DFT results

r²SCAN run on Al1 Au2 Ba1 Sn1 [#129] finished: E_above_hull = 47 meV per atom, crystal binding energy relative to isolated atoms = 3.80 eV per atom, total DOS at the Fermi energy = 0.51 per eV per atom, bare electronic specific heat coefficient γ = 6.05 mJ/(mol K²), D_calc = 9.19 g/cm3, heat of formation with spin-orbit effects included = -0.666 eV per atom
r²SCAN run on Ir1 Rh1 W2 [#47] finished: E_above_hull = 19 meV per atom, crystal binding energy relative to isolated atoms = 7.36 eV per atom, total DOS at the Fermi energy = 0.41 per eV per atom, bare electronic specific heat coefficient γ = 3.84 mJ/(mol K²), D_calc = 18.64 g/cm3, heat of formation with spin-orbit effects included = -0.221 eV per atom
r²SCAN run on Ni12 Sb3 Zn1 [#123] finished: E_above_hull = 20 meV per atom, crystal binding energy relative to isolated atoms = 4.17 eV per atom, total DOS at the Fermi energy = 0.63 per eV per atom, bare electronic specific heat coefficient γ = 23.8 mJ/(mol K²), D_calc = 9.68 g/cm3, heat of formation with spin-orbit effects included = -0.105 eV per atom
PBEsol+DMFT run on MoCuAl2 [P4/mmm] finished: coefficient of the T-linear term in the electronic heat capacity = 8.604 mJ/(mol K²)